DFT results

Task: estimate the r2SCAN result for Ba2Cu2PuS5 in #12.
Answer: energy above the hull (EAH) 0.0 meV/atom, E_coh 4.69 eV/atom, ρ_calc 5.75 g/cm3 and E_form (SOC) -1.710 eV/atom

Experimentally, Pb5Sb2S8 (geocronite, P21/m) has a density of 6.4 g/cm³.
Task: estimate the r2SCAN+rVV10 result for Pb5Sb2S8 in P-3m1.
Answer: energy above the hull (EAH) 51 meV/atom, E_coh 3.56 eV/atom, ρ_calc 6.67 g/cm3 and E_form (SOC) -0.431 eV/atom

Task: estimate the r2SCAN+rVV10 result for KLi2PSe4 in #121.
Answer: energy above the hull (EAH) 0.0 meV/atom, E_coh 3.28 eV/atom and ρ_calc 3.42 g/cm3

Task: estimate the r2SCAN+rVV10 result for FrCmCl4 in #2.
Answer: energy above the hull (EAH) 10 meV/atom, ρ_calc 5.40 g/cm3, total magnetic moment 0.00 μB per formula unit and E_form (SOC) -2.521 eV/atom

Task: estimate the r2SCAN+rVV10 result for KTaI6 in #216.
Answer: energy above the hull (EAH) 60 meV/atom, E_coh 3.01 eV/atom, ρ_calc 4.56 g/cm3 and E_form (SOC) -0.751 eV/atom

Task: estimate the r2SCAN+rVV10 result for C27H28AsI2PPd in #1.
Answer: energy above the hull (EAH) 153 meV/atom, E_coh 4.82 eV/atom, ρ_calc 2.05 g/cm3 and E_form (SOC) -0.026 eV/atom

Task: estimate the r2SCAN+U+rVV10 result for Rb2VCl4F2 in #12.
Answer: energy above the hull (EAH) 0.0 meV/atom and ρ_calc 3.05 g/cm3

In experiments on CuGeO3 (Pmma), the density is 5.11 g/cm³.
Task: estimate the r2SCAN+rVV10 result for orthorhombic CuGeO3.
Answer: energy above the hull (EAH) 61 meV/atom, E_coh 4.75 eV/atom and ρ_calc 5.23 g/cm3